According to HSE06 hybrid DFT, PdCuAsS (space group P4/nmm) has a volume of the unit cell of 168.5 Å³ and a number of atoms in the cell of 8.
At the MACE-MPA-0 (machine-learned potential) level, Cd3IrAu2 (space group P4/mmm) (remark: doubtful: it relaxed to a cell whose proportions differ from the given one's by over 8%) shows a unit cell volume (6 atoms) of 111.1 Å³ and a volume per atom of 18.52 Å³.
According to PBE+D3(BJ), Al6Ga2P7Sb (space group Cm) has a volume of the conventional unit cell of 686.8 Å³, a number of formula units Z of 2 and a volume per atom of 21.46 Å³.
According to r2SCAN meta-GGA, Sr3In8 (space group Immm) has a cell volume of 676.7 Å³ and a number of formula units Z of 2.